Calculated properties

[DFT-PBE] Bi₂TaSbO₈ [Immm]: cell volume V = 351.6 Å³, number of atoms in the cell = 24
[r2SCAN+rVV10] LaSbTe [P4/nmm]: cell volume V = 186.4 Å³, number of formula units Z = 2, volume per atom = 31.06 Å³
[TPSS] InBi [P4/mmm]: cell volume V = 58.73 Å³, number of atoms in the cell = 2
[DFT-r2SCAN] Co5CdIn10 [P2/m]: cell volume V (16 atoms) = 315.8 Å³
[PBEsol+SOC] Li4PbSb2 [R-3m]: cell volume V (hexagonal axes) = 465.5 Å³, number of formula units Z = 3, volume per atom = 22.17 Å³
[r2SCAN+rVV10] Sn(NO₃)₂ [P2₁3]: cell volume V = 466.6 Å³, number of atoms in the cell = 36
[DFT-r2SCAN] ordered ZrGe₀.₁₂₅Si₀.₈₇₅ [Pm]: cell volume V = 284.8 Å³, number of atoms in the cell = 16
[MS-PBEl] Mo₂CrMn₃ [R3̄m]: cell volume V (hexagonal axes) = 220.5 Å³, number of formula units Z = 3
[DFT (LDA)] PtSSe [P2₁/m]: cell volume V (6 atoms) = 109.0 Å³
[GAM] NaIrSe₂ [R3̄m]: cell volume V (hexagonal axes) = 260.7 Å³, number of formula units Z = 3
[vdW-DF2] Li₄NH [I4₁/a]: cell volume V (Z = 4) = 244.4 Å³
[SevenNet-0 (machine-learned potential)] SrCaMg₂O₈ [P1̄]: cell volume V (12 atoms) = 142.0 Å³
[rVV10] VSe₂ [R3m]: cell volume V (hexagonal axes, Z = 3) = 188.4 Å³
[DFT-r2SCAN] NaCaSb₃O₉ [R3̄]: cell volume V (hexagonal axes) = 2221 Å³, number of formula units Z = 12
[DFT-r2SCAN] Mg₄P₆N₁₂Te [P6₃mc]: cell volume V (46 atoms) = 650.9 Å³
[N12] Sr₂Zn₂In₂Al₃Ga [C2]: cell volume V = 433.8 Å³, number of atoms in the cell = 20, volume per atom = 21.69 Å³
[DFT-r2SCAN] KH₂S₃ [P1̄]: cell volume V (Z = 4) = 527.8 Å³, volume per atom = 21.99 Å³
[DFT-r2SCAN] ScPtCu [I4mm]: cell volume V (6 atoms) = 95.98 Å³
[DFT-PBE] CuPt-ordered InAs₀.₅Sb₀.₅ [R3m]: cell volume V (hexagonal axes) = 396.4 Å³, number of atoms in the cell = 12
[DFT-PBE] NbZrTaO₆ [P3m1]: cell volume V = 96.50 Å³, number of formula units Z = 1
[SCAN] cubic perovskite CsMgF₃: cell volume V (5 atoms) = 72.67 Å³
[DFT-PBEsol] Ta6PdGa [Pm-3]: cell volume V = 135.4 Å³, number of atoms in the cell = 8, volume per atom = 16.92 Å³
[r2SCAN+rVV10] SrBe3O4 [P-62c]: cell volume V = 161.8 Å³, number of atoms in the cell = 16
[DFT-HSE06] KNa₂P [Pmmn]: cell volume V (Z = 2) = 224.7 Å³, volume per atom = 28.08 Å³
[MACE-MPA-0 (machine-learned potential)] MgHf₄N₅ [I4/m]: cell volume V (Z = 2) = 227.2 Å³
[r2SCAN+rVV10] CPO-27-Cu (C₈H₂Cu₂O₆): cell volume V (hexagonal axes, Z = 9) = 3592 Å³
[DFT-PBEsol] Ca2YRuO6 [C2/m] (remark: not the ground state): cell volume V (Z = 2) = 255.0 Å³, volume per atom = 12.75 Å³
[r2SCAN+SOC] LaOH [Fddd]: cell volume V (48 atoms) = 838.0 Å³, volume per atom = 17.46 Å³
[DFT-PBEsol] ZrNb₂C₃ [Immm]: cell volume V = 138.2 Å³, number of atoms in the cell = 12
[DFT-r2SCAN] Ge₃C₅ [P1]: cell volume V (Z = 1) = 93.46 Å³
[PET-MAD-S 1.6 (machine-learned potential)] Sr₂TiNbO₆ [P4/mmm]: cell volume V (Z = 1) = 125.9 Å³
[PBE+U] Ca2NiVO6 [Fm-3m]: cell volume V = 448.8 Å³, number of formula units Z = 4